Simulation summary

| Crystal | Symmetry | Method | Result |
|---|---|---|---|
| LaThN₂ | R3̄m, no. 166 | r2SCAN meta-GGA | nearest neighbours (Th–N) 2.53 Å; nearest neighbours (La–N) 2.71 Å |
| KAlSnS4 | I-4 | r2SCAN+rVV10 | nearest neighbours (Al–S) 2.27 Å; nearest neighbours (Sn–S) 2.40 Å; nearest neighbours (K–S) 3.08 Å |
| RbHgPuCl₆ | P3̄1c, no. 163 | r2SCAN+U | nearest neighbours (Hg–Cl) 2.69 Å; nearest neighbours (Pu–Cl) 2.74 Å; nearest neighbours (Rb–Cl) 3.31 Å |
| Co₃Te₄ | C2/m, no. 12 | r2SCAN meta-GGA | nearest neighbours (Co–Te) 2.54 Å |
| ScRh₂Al | P4/mmm, no. 123 | r2SCAN meta-GGA | nearest neighbours (Rh–Al) 2.68 Å; nearest neighbours (Sc–Rh) 2.68 Å |
| Y₃PdCu₂Al₃ | P6̄2m, no. 189 | r2SCAN meta-GGA | nearest neighbours (Pd–Al) 2.64 Å; nearest neighbours (Cu–Al) 2.74 Å; nearest neighbours (Y–Pd) 2.93 Å |
| Tl₂MoO₄ | C2, no. 5 | r2SCAN meta-GGA | nearest neighbours (Mo–O) 1.77 Å; nearest neighbours (Tl–O) 2.53 Å |
| CaPd₃As₂ | C2/m, no. 12 | r2SCAN meta-GGA | nearest neighbours (Pd–As) 2.41 Å; nearest neighbours (Ca–As) 3.04 Å; nearest neighbours (Ca–Pd) 3.09 Å |
| BaIn₂Si₂ | Cmcm, no. 63 | r2SCAN meta-GGA | nearest neighbours (Si–Si) 2.35 Å; nearest neighbours (In–Si) 2.68 Å; nearest neighbours (Ba–Si) 3.46 Å |
| Na₂LiNp₃S₆ | C2/m, no. 12 | r2SCAN meta-GGA | nearest neighbours (Np–S) 2.81 Å; nearest neighbours (Li–S) 2.87 Å; nearest neighbours (Na–S) 2.91 Å |
| Ba3As2O6 | P-1 | r2SCAN meta-GGA | nearest neighbours (As–O) 1.75 Å; nearest neighbours (Ba–O) 2.57 Å |
| K2TlLaO4 | P2/m | r2SCAN meta-GGA | nearest neighbours (Tl–O) 2.37 Å; nearest neighbours (La–O) 2.42 Å; nearest neighbours (K–O) 2.73 Å |